Calculated properties

## 10H-SiC [P3m1]
DFT-r2SCAN results
cell volume (20 atoms): 207.6 Å³
volume per atom: 10.38 Å³

## Hg$_{3}$Te$_{2}$Se [Pm, #6]
PET-OMat-S+D3(BJ) (machine-learned potential) results
cell volume (12 atoms): 398.7 Å³
volume per atom: 33.23 Å³

## Na2BiSbS4 [P2/m]
DFT-r2SCAN results
cell volume (8 atoms): 187.0 Å³
volume per atom: 23.38 Å³

## La$_{2}$MgSiSe$_{6}$ [R-3, #148]
DFT-PBEsol results
cell volume (hexagonal axes): 707.3 Å³
number of formula units Z: 3
volume per atom: 23.58 Å³

## MgZnAl4O8 [Amm2]
rigid-ion Morse (force field) results
cell volume (28 atoms): 236.9 Å³

## Ru$_{4}$Ni$_{3}$ [I4/mmm, #139]
DFT-PBEsol results
cell volume (Z = 2): 170.6 Å³
volume per atom: 12.19 Å³

## Ta$_{2}$MgF$_{12}$ [R-3, #148]
DFT-r2SCAN results
cell volume (hexagonal axes): 2479 Å³
number of formula units Z: 12

## C$_{12}$H$_{18}$Au$_{2}$CuN$_{6}$ [P2$_{1}$, #4]
r²SCAN+rVV10 results
cell volume (Z = 2): 812.8 Å³

## ZnHg$_{6}$SeTe$_{6}$ [R3m, #160]
DFT-PBEsol results
cell volume (hexagonal axes): 1379 Å³
number of formula units Z: 3
volume per atom: 32.84 Å³

## Ba2Zn7Al [P-4m2]
DFT (LDA) results
cell volume (Z = 1): 202.8 Å³

## TaRh [Pmma]
DFT-PBEsol results
cell volume (Z = 6): 184.6 Å³
volume per atom: 15.38 Å³

## CrRb$_{3}$N$_{3}$ [P-1, #2]
DFT-r2SCAN results
cell volume (Z = 2): 309.5 Å³
volume per atom: 22.11 Å³